First-principles data

Within revTPSS, Ba2ZnTeO6 [Fm-3m] is found to have a cell volume (40 atoms) of 547.1 Å³.
Within r2SCAN, Ti2Al4C5 [R-3m] is found to have a volume of the conventional unit cell (hexagonal axes, Z = 3) of 360.7 Å³ and a volume per atom of 10.93 Å³.
Within optB88-vdW, BaIn2O4 [P21/c] is found to have a volume of the conventional unit cell of 845.6 Å³ and a number of formula units Z of 8.
ScZr2TaO8 [I-4] was studied in MACE-MPA-0 (machine-learned potential), where its unit-cell volume equals 276.0 Å³, its number of formula units Z equals 2 and its volume per atom equals 11.50 Å³.
TiRuRhAl [F-43m] was studied in MS2, where its volume of the conventional unit cell (16 atoms) equals 219.5 Å³.
TiNb9 [P4/mmm] was studied in PBEsol, where its volume of the unit cell equals 173.6 Å³ and its number of atoms in the cell equals 10.
ZrPI [P3m1] was studied in PET-MAD-S 1.6+D3(BJ) (machine-learned potential), where its cell volume equals 83.00 Å³, its number of formula units Z equals 1 and its volume per atom equals 27.67 Å³.
Ni6BBi2 [Fm-3m] was studied in PET-OMat-S (machine-learned potential), where its unit cell volume (36 atoms) equals 479.2 Å³.
TiCrI6 [R3] was studied in LDA, where its unit cell volume (hexagonal axes, 24 atoms) equals 757.5 Å³.
Y3BiSe [Pnma] was studied in r2SCAN+rVV10, where its unit cell volume (Z = 4) equals 547.4 Å³ and its volume per atom equals 27.37 Å³.
Within PET-MAD-S 1.6 (machine-learned potential), Ca2N [R-3m] is found to have a unit cell volume (hexagonal axes, 9 atoms) of 214.5 Å³ and a volume per atom of 23.83 Å³.
Fe2S3 [R-3c] was studied in PBEsol, where its unit cell volume (hexagonal axes) equals 394.3 Å³ and its number of formula units Z equals 6.
Within PBE, Be2Ta [Fd-3m] is found to have a cell volume V of 278.4 Å³ and a number of atoms in the cell of 24.
YCu4Ge2 [P42/mnm] was studied in r2SCAN, where its conventional cell volume equals 211.1 Å³ and its number of formula units Z equals 2.
Mg5Ni2O8 [Immm] was studied in r2SCAN, where its volume of the conventional unit cell equals 287.7 Å³ and its number of formula units Z equals 2.
GaAlAsSb [R3m] was studied in PBEsol, where its unit cell volume (hexagonal axes) equals 308.2 Å³, its number of formula units Z equals 3 and its volume per atom equals 25.68 Å³.
ScSbO4 [Cmmm] was studied in r2SCAN, where its unit cell volume (Z = 2) equals 142.3 Å³.
Within mBEEF, ZrTaC2 [Pmmn] is found to have a unit-cell volume of 94.42 Å³ and a number of atoms in the cell of 8.
NaCuC2 [P4/mmm] was studied in r2SCAN, where its volume of the unit cell (4 atoms) equals 68.04 Å³.
Er2ScNi2 [R-3] was studied in r2SCAN, where its conventional cell volume (hexagonal axes) equals 907.7 Å³, its number of formula units Z equals 9 and its volume per atom equals 20.17 Å³.
IrTeBr [Pmmn] was studied in rVV10, where its volume of the unit cell (Z = 2) equals 158.7 Å³.
IrPtNi2Si2 [P4mm] was studied in LDA, where its volume of the conventional unit cell (Z = 1) equals 72.86 Å³ and its volume per atom equals 12.14 Å³.
ordered MgSe0.25Te0.75 [R3m] was studied in r2SCAN, where its conventional cell volume (hexagonal axes) equals 763.5 Å³, its number of atoms in the cell equals 24 and its volume per atom equals 31.81 Å³.
Li2AlO2F [P-3m1] was studied in LDA, where its cell volume equals 46.80 Å³ and its number of atoms in the cell equals 6.